First-principles data

[r²SCAN] La2InO2 in I4/mmm, -0.8% biaxial strain in the (001) plane: strain normal to the (001) plane = 0.884 %
[PBEsol] Co1 Ni2 Ti1 in P4/mmm, -2% (001) biaxial strain: strain normal to the (001) plane = 1.923 %
[r²SCAN] Ge1 Si2 in I4_1/amd, +2.4% (001) biaxial strain: strain normal to the (001) plane = -1.715 %
[PBEsol] Mn1 Ni4 Pt3 in P4/mmm, -1% (001) biaxial strain (remark: not the ground state): strain normal to the (001) plane = 1.568 %
[PBEsol] Fe2 Mn1 Ni1 in P4/mmm, +0.8% (001) biaxial strain (remark: doubtful): strain normal to the (001) plane = -0.783 %